{"compound": "orthorhombic LaY2Pd", "space_group": "Pnma, No. 62", "method": "DFT (r2SCAN)", "cell volume V [Å³]": 478.9, "number of atoms in the cell": 16, "volume per atom [Å³]": 29.93}
{"compound": "tetragonal Y2LiSb4", "space_group": "P-4m2, No. 115", "method": "DFT (PBEsol)", "cell volume V (Z = 1) [Å³]": 172.6}
{"compound": "rhombohedral Sc4NiPd2Zn", "space_group": "R-3m, No. 166", "method": "DFT (r2SCAN)", "cell volume V (hexagonal axes, 24 atoms) [Å³]": 419.8}
{"compound": "trigonal BiIn2Te3", "space_group": "P-3m1, No. 164", "method": "r2SCAN+rVV10", "cell volume V [Å³]": 190.1, "number of formula units Z": 1}
{"compound": "orthorhombic SiSeS", "space_group": "I212121, No. 24", "method": "r2SCAN+rVV10", "cell volume V (12 atoms) [Å³]": 283.9}
{"compound": "tetragonal BaPbSn2O6", "space_group": "P4/mmm, No. 123", "method": "DFT (PBE)", "cell volume V (10 atoms) [Å³]": 143.7, "volume per atom [Å³]": 14.37}
{"compound": "hcp Sr", "space_group": "P63/mmc", "method": "CHGNet 0.3.0 (machine-learned potential)", "cell volume V (2 atoms) [Å³]": 109.7, "volume per atom [Å³]": 54.84}
{"compound": "monoclinic Co2Ru4Ni6Cu3", "space_group": "C2/m, No. 12", "method": "DFT (PBEsol)", "cell volume V (Z = 2) [Å³]": 343.6}
{"compound": "rhombohedral PtTe", "space_group": "R-3m, No. 166", "method": "DFT (PBE)", "cell volume V (hexagonal axes, 12 atoms) [Å³]": 284.8}
{"compound": "Cd2Ru2O7", "space_group": "Fd-3m", "method": "hybrid DFT (HSE06)", "cell volume V [Å³]": 1035, "number of atoms in the cell": 88}
{"compound": "trigonal ZrCo2NiSi5", "space_group": "P3m1, No. 156", "method": "MACE-MPA-0 (machine-learned potential)", "cell volume V [Å³]": 128.3, "number of formula units Z": 1}
{"compound": "triclinic Zn75In4Cr25N104", "space_group": "P1, No. 1", "method": "DFT (r2SCAN)", "cell volume V [Å³]": 2382, "number of formula units Z": 1}
{"compound": "monoclinic LiAg3Ti2O6", "space_group": "C2/m, No. 12", "method": "DFT (r2SCAN)", "cell volume V (24 atoms) [Å³]": 292.1, "volume per atom [Å³]": 12.17}
{"compound": "monoclinic PbGe3STe2Se", "space_group": "Cm, No. 8", "method": "DFT (LDA)", "cell volume V [Å³]": 393.4, "number of atoms in the cell": 16, "volume per atom [Å³]": 24.59}
{"compound": "vacancy-ordered double perovskite Cs2SnBr6", "method": "r2SCAN+rVV10", "cell volume V (36 atoms) [Å³]": 1252, "volume per atom [Å³]": 34.78}
{"compound": "CsSbN2", "space_group": "C2/c", "method": "DFT (r2SCAN)", "cell volume V [Å³]": 433.0, "number of atoms in the cell": 16}
{"compound": "Ca2P", "space_group": "R-3m", "method": "HSE06+D3(BJ)", "cell volume V (hexagonal axes, 9 atoms) [Å³]": 294.8}
{"compound": "monoclinic InSeS", "space_group": "P21/c, No. 14", "method": "r2SCAN+rVV10", "cell volume V (Z = 4) [Å³]": 309.8, "volume per atom [Å³]": 25.82}
{"compound": "Ba2AgTeO6", "space_group": "I4/m", "method": "DFT (r2SCAN)", "cell volume V (Z = 2) [Å³]": 294.4}
{"compound": "cinnabar (HgS)", "space_group": "P3221, No. 154", "method": "r2SCAN+D3(BJ)", "cell volume V [Å³]": 144.9, "number of formula units Z": 3}
{"compound": "Zr2AgCd", "space_group": "P4/mmm", "method": "optB86b-vdW", "cell volume V (4 atoms) [Å³]": 80.36, "volume per atom [Å³]": 20.09}
{"compound": "CsMg4SbBi2", "space_group": "P4/mmm", "method": "hybrid DFT (HSE06)", "cell volume V (Z = 1) [Å³]": 265.7, "volume per atom [Å³]": 33.21}
{"compound": "orthorhombic Se", "space_group": "C2221, No. 20", "method": "rev-vdW-DF2", "cell volume V [Å³]": 226.1, "number of atoms in the cell": 8}
{"compound": "monoclinic RbKTl2Cl4", "space_group": "P2/m, No. 10", "method": "PET-MAD-S 1.6 (machine-learned potential)", "cell volume V [Å³]": 268.4, "number of atoms in the cell": 8, "volume per atom [Å³]": 33.55}
{"compound": "cubic CoNi", "space_group": "Pm-3m, No. 221", "method": "DFT (PBEsol)", "cell volume V [Å³]": 21.07, "number of atoms in the cell": 2}
{"compound": "orthorhombic SrCaSnO4", "space_group": "Pmc21, No. 26", "method": "MACE-MPA-0 (machine-learned potential)", "cell volume V [Å³]": 201.9, "number of atoms in the cell": 14}
{"compound": "orthorhombic Rb2CaSnCl5Br", "space_group": "Amm2, No. 38", "method": "DFT (PBEsol)", "cell volume V [Å³]": 658.3, "number of atoms in the cell": 20}
{"compound": "monoclinic Y8Bi5Sn3Te24", "space_group": "Cm, No. 8", "method": "r2SCAN+rVV10", "cell volume V (80 atoms) [Å³]": 2741, "volume per atom [Å³]": 34.26}
{"compound": "monoclinic CsNbNF3", "space_group": "C2/m, No. 12", "method": "DFT (r2SCAN)", "cell volume V [Å³]": 444.5, "number of formula units Z": 4}
{"compound": "Nb2AuC", "space_group": "Cmcm", "method": "PET-OMat-S (machine-learned potential)", "cell volume V [Å³]": 244.6, "number of formula units Z": 4}
{"compound": "C15 YIr2", "space_group": "Fd-3m", "method": "DFT (PBEsol)", "cell volume V [Å³]": 420.7, "number of formula units Z": 8}
{"compound": "rhombohedral LiScSe2", "space_group": "R3m, No. 160", "method": "revPBE", "cell volume V (hexagonal axes) [Å³]": 338.6, "number of atoms in the cell": 12, "volume per atom [Å³]": 28.21}